{"formula": "Cu₂Ga₂SSe₃", "sg": "P3m1", "xc": "PBE+D3(BJ)", "cell volume V [Å³]": 163.9, "number of formula units Z": 1}
{"formula": "Li₃AgS₂", "sg": "Ibam", "xc": "hybrid DFT (HSE06)", "cell volume [Å³]": 414.5, "number of atoms in the cell": 24}
{"formula": "Cr₄Ga", "sg": "I4/m", "xc": "DFT (LDA)", "conventional cell volume [Å³]": 113.2, "number of formula units Z": 2}
{"formula": "PtTe", "sg": "P6₃/mmc", "xc": "PBE+D3(BJ)", "cell volume V [Å³]": 85.53, "number of formula units Z": 2}
{"formula": "BaHg₂P₂", "sg": "I4₁/amd", "xc": "DFT (r2SCAN)", "unit-cell volume [Å³]": 613.0, "number of formula units Z": 4}
{"formula": "lithium zinc thiophosphate (LiZnPS₄)", "sg": "I-4", "xc": "DFT-PBEsol", "volume of the unit cell [Å³]": 290.5, "number of formula units Z": 2}
{"formula": "Cu₅Zn₄Al", "sg": "P4/mmm", "xc": "DFT (r2SCAN)", "cell volume [Å³]": 125.2, "number of atoms in the cell": 10, "volume per atom [Å³]": 12.52}
{"formula": "RbOsF6", "sg": "R-3m", "xc": "hybrid DFT (HSE06)", "cell volume (hexagonal axes, Z = 3) [Å³]": 423.9}
{"formula": "Ni₃Sn", "sg": "P6₃/mmc", "xc": "OFR2", "unit cell volume (8 atoms) [Å³]": 99.60}
{"formula": "Mo₃SnS₈", "sg": "P-6m2", "xc": "rev-vdW-DF2", "conventional cell volume (12 atoms) [Å³]": 226.9}
{"formula": "Ta2BBr2", "sg": "P-3m1", "xc": "r²SCAN+rVV10", "volume of the conventional unit cell (Z = 1) [Å³]": 94.00}
{"formula": "TmRhGa", "sg": "Pnma", "xc": "DFT (r2SCAN)", "cell volume V [Å³]": 217.4, "number of formula units Z": 4, "volume per atom [Å³]": 18.12}
{"formula": "ordered Hf₀.₅Zr₀.₅O₂", "sg": "Pc", "xc": "PET-OMAD-S (machine-learned potential)", "unit cell volume (12 atoms) [Å³]": 137.6, "volume per atom [Å³]": 11.47}
{"formula": "Nb₂MoO₆(SO₄)₂", "sg": "R-3", "xc": "r²SCAN+rVV10", "unit cell volume (hexagonal axes) [Å³]": 731.3, "number of atoms in the cell": 57}
{"formula": "CdPbO2", "sg": "P4mm", "xc": "rev-vdW-DF2", "volume of the conventional unit cell (4 atoms) [Å³]": 71.35}
{"formula": "TiMnNi₂Pt₂Al₂", "sg": "P-4m2", "xc": "DFT (r2SCAN)", "conventional cell volume [Å³]": 109.7, "number of atoms in the cell": 8}